Calculated properties

At the r2SCAN + spin-orbit coupling level, half-Heusler TiIrAs (space group F-43m, No. 216) (remark: The undoped crystal's own electrons and holes change the coefficient by 10 μV/K or more up to 10¹⁸ per cm³ at 900 K, and the second set's often at heavier doping and lower temperature too. Those values hang on the gap, and on giving electrons and holes the same relaxation time. r2SCAN usually makes a gap too narrow. HSE06 gives these bands a gap of 1.42 eV) shows a S_undoped(600 K) of -187 μV K⁻¹ and a S_undoped(900 K) of -90 μV K⁻¹.

At the r²SCAN level, BaAgCrSe3 (space group P21/m) shows a T_CW of 243 K.

At the HSE level, a defect pair of Hf-site Si and Hf-site Ba in baddeleyite-type HfO₂ (remark: the host may rearrange around Ba_Hf–Si_Hf(+1); a lower state of Ba_Hf–Si_Hf(+1) may be missing; shallow levels aren't counted) shows a max. stable charge state of 1 e.

According to r2SCAN+rVV10, Hf₂Zr₄SiBr₁₂(11-1) (space group P-1, No. 2) (remark: perhaps lowered by a distortion) has a surface formation energy of 0.3 J/m^2.

According to DD-r2SCANH, Cd₂SiS₄ (space group I-42m, No. 121) has a calculated E_gap of 3.9 eV.

At the HSE level, a neutral Al-on-Ni antisite (site 2 of 3) in RhCo₂Ni₃Al₆ (space group Amm2, No. 38) (supercell size: 24 atoms, reference: pure elements) (remark: doubtful: it includes the strain energy of another functional's geometry) shows an energy of formation of 0.9 eV.

At the PBEsol+DMFT level, ordered NiTe₀.₂₅S₀.₇₅ (space group Pm, No. 6) (in the unit cell of Be₄TeS₃) shows a maximum long-time d-shell magnetic moment in the paramagnetic phase of 0.117 μB, a largest instantaneous d-shell magnetic moment of 1.092 μB and a quasiparticle mass renormalization of 1.323.

At the r2SCAN+rVV10 with HSE06 band edges level, a native Pt interstitial in 1T-PtS₂ (space group P-3m1, No. 164) (growth conditions giving the lowest defect formation energy) shows a ΔE_f(q = 0) with the Fermi energy at the VBM of 2.62 eV, a ΔE_f(q = -1) with the Fermi energy at the VBM of 3.94 eV and a ΔE_f(q = -2) with the Fermi energy at the VBM of 5.40 eV.

According to HSE, Lu₂OS₂ (space group P2₁/c, No. 14) (at a pressure of 2.5 GPa) has a calculated smallest direct gap of 3.862 eV.

According to r2SCAN+rVV10, PrH₂(110) (Fm-3m) on a Sb₂Se₃(101) (Pnma) substrate (remark: this method failed a lab check: work of separation) has a W_sep of 1.76 J/m^2.

According to r²SCAN, SrNi₂P₄(001) (space group Fddd, No. 70) (top layer 2 P, then Ni) has a vacuum work function of 5.3 eV.

According to r2SCAN+rVV10, WMo₂Se₂S₄(0001) (space group P3m1, No. 156) (top layer S, then W, S and S, from the bulk band edges) has a surface ionisation energy of 5.4 eV.

At the r2SCAN, from the Fermi surface level, MgHf3N4 (space group Pm-3m) shows an average plasma frequency ω_p of 6.73 eV.

According to HSE, Au3C (space group R-3m) has a calculated E_gap of 0.0 eV.

According to r²SCAN, YAu₂ZnGa (space group I-4m2, No. 119) (remark: elastically unstable) has a ρ of 10.5 g cm⁻³.

According to r²SCAN, La6RuPd2 (space group P21/c) has a formation energy from the elements of -0.5 eV atom⁻¹.

According to r²SCAN, the Mössbauer hyperfine parameters of 237Np in RbTl₂NpF₈ (space group I-4m2, No. 119) has a Np isomer shift relative to NpAl₂ of -33 mm/s.

According to r2SCAN+rVV10 with HSE06 band edges, the Cd vacancy in ordered CdTe₀.₅Se₀.₅ (space group I-42d, No. 122) has an emission bandwidth at 300 K for electron capture by a center of charge -1 of 0.34 eV.

According to r²SCAN, Ca₅Au₂N₄ (space group P4/ncc, No. 130) has a K/μ of 2.08, a speed of sound (longitudinal) of 4.76 km s⁻¹, a transverse sound velocity of 2.58 km s⁻¹, an average acoustic velocity of 2.88 km s⁻¹, a Debye temp. of 322 K and a minimum lattice thermal conductivity κ_min of 0.78 W/(m K).

According to r2SCAN+rVV10, PbHgNpBr₆ (space group P-31c, No. 163) has a separation of the two highest valence bands in the VBM spin channel of 0.01 eV.

According to HSE, hole carriers in Tm₂S₃ (space group R-3c, No. 167) has a Seebeck coefficient (1e+18 cm⁻³ doping, 900 K) of 760 μV K⁻¹, a Seebeck coefficient (1e+19 cm⁻³ doping, 900 K) of 562 μV K⁻¹, a Seebeck coefficient (1e+20 cm⁻³ doping, 900 K) of 366 μV K⁻¹ and a Seebeck coefficient (1e+21 cm⁻³ doping, 900 K) of 185 μV K⁻¹.

At the GGA-PBEsol level, GdNbO₄ (space group P2/c, No. 13) (remark: without LO-TO splitting) shows a highest-frequency Γ mode without LO–TO splitting of 784 cm^-1.

According to GW (G0W0@r2SCAN), AgGeSbO5 (space group C2/c) has a quasiparticle weight at the valence band maximum of 0.78 and a quasiparticle renormalization factor Z at the CBM of 0.83.

According to HSE, Rb₃La₂CeO₆ (space group C2/m, No. 12) has a calculated minimum direct band gap of 2.43 eV.

According to r²SCAN, cubic Laves phase EuPt₂ has a phonon free energy at 50 K of 18 meV/atom, a phonon free energy at 100 K of 11 meV/atom, a phonon free energy at 200 K of -17 meV/atom, a phonon free energy at 298 K of -58 meV/atom, a phonon free energy at 600 K of -226 meV/atom and a phonon free energy at 1000 K of -509 meV/atom.

According to WC, fluorite-type MgF₂ (remark: doubtful: it includes the strain energy of another functional's geometry) has a total energy with respect to the rutile-type structure of 132.8 meV/atom.

At the HSE level, a defect pair of the Hf vacancy and a Si-on-Hf antisite in hafnon (HfSiO₄) (remark: the host may rearrange around Si_Hf–v_Hf(+1)) shows an E(+1/0) - E_VBM of 0.89 eV and an E_CBM - E(+1/0) of 6.35 eV.

According to r2SCAN+rVV10 shifted to the HSE06 gap, C₆H₆Cl₂CuN₄ (space group P2₁, No. 4) has a direct optical absorption onset E_onset at 1 μm⁻¹ of 2.93 eV, a calculated absorption onset relative to the band gap of 0.06 eV, a direct optical absorption onset E_onset at 10 μm⁻¹ of 4.72 eV, an optical absorption coefficient for vertical transitions at a wavelength of 589 nm of 0.00 per μm and a photovoltaic efficiency limit of a 0.5 μm film from direct optical transitions of 3.7 %.

According to r2SCAN + spin-orbit coupling, LiBiBr₄ (space group C2/m, No. 12) has an energy separation of the spin-split valence bands of 0.00 meV, a valence-band spin-splitting constant of 0.00 eV Å, a SOC-induced conduction-band spin splitting of 0.00 meV and a coefficient α of the linear-in-k spin splitting in the conduction band of 0.00 eV Å.

At the r2SCAN+rVV10 level, Ba₃YMnS₆ (space group R-3c, No. 167) shows a net magnetization of 0.4 Bohr magnetons per atom.

At the r²SCAN level, Ti2Co2Au (space group P4/mbm) shows a bulk modulus K of 163 GPa.

According to r2SCAN+rVV10, Ru(10-11) (P6₃/mmc) on a SrO(100) (Fm-3m) substrate (remark: this method failed a lab check: work of separation) has a W_sep of 1.06 J/m^2.